Simulation summary

KAgBr4 (C2/c)
functional: r2SCAN+rVV10
theoretical least direct gap: 0.89 eV

K$_2$Ca$_2$(SO$_4$)$_3$ (P2$_1$3, #198)
functional: HSE06
theoretical least direct gap: 7.26 eV
theoretical band gap with spin-orbit coupling: 7.26 eV

Cm$_2$Br$_5$ (P2$_1$/m, #11)
functional: r2SCAN+rVV10
theoretical least direct gap: 0.46 eV

Cs$_2$RuO$_2$F$_4$ (C2/m, #12)
functional: HSE06
theoretical least direct gap: 3.10 eV
theoretical band gap with spin-orbit coupling: 3.10 eV

TlVTeO6 (P312)
functional: HSE06
theoretical least direct gap: 1.26 eV
theoretical band gap with spin-orbit coupling: 1.25 eV
theoretical least direct gap with spin-orbit coupling: 1.25 eV

LaV(PO4)2 (C2/m)
functional: HSE06
theoretical least direct gap: 3.26 eV

Sr8Bi4OF2 (I4/mmm)
functional: HSE06
theoretical least direct gap: 1.44 eV
theoretical band gap with spin-orbit coupling: 0.89 eV
theoretical least direct gap with spin-orbit coupling: 0.89 eV

Ga2SbP (I-42d)
functional: HSE06
theoretical least direct gap: 1.58 eV
theoretical band gap with spin-orbit coupling: 1.46 eV
density: 5.01 g/cm³
energy above competing phases: 39 meV/atom

PtSc$_7$Br$_{12}$ (R$\bar{3}$, #148)
functional: HSE06
theoretical least direct gap: 1.29 eV
theoretical band gap with spin-orbit coupling: 1.19 eV

MgGa$_2$TeSe$_6$ (C2/c, #15)
functional: r2SCAN+rVV10
theoretical least direct gap: 1.13 eV
theoretical band gap with spin-orbit coupling: 0.98 eV

ScSiTe$_3$ (P$\bar{3}$1m, #162)
functional: r2SCAN+rVV10
theoretical least direct gap: 1.19 eV
theoretical band gap with spin-orbit coupling: 0.58 eV

BaZnTiF$_7$ (P2$_1$/c, #14)
functional: r2SCAN+U
theoretical least direct gap: 2.14 eV

Rb2LiCrO4 (Fddd)
functional: HSE06
theoretical least direct gap: 2.54 eV

FePaAsO5 (C2/c)
functional: HSE06
theoretical least direct gap: 3.18 eV
theoretical band gap with spin-orbit coupling: 3.06 eV

CoFeBrCl4 (C2/m)
functional: HSE06
theoretical least direct gap: 2.34 eV

Li3Sm2DyTe6 (C2/m, #12)
functional: HSE06
remark: 4f levels left out
theoretical least direct gap: 2.14 eV
theoretical band gap with spin-orbit coupling: 1.15 eV
theoretical least direct gap with spin-orbit coupling: 2.04 eV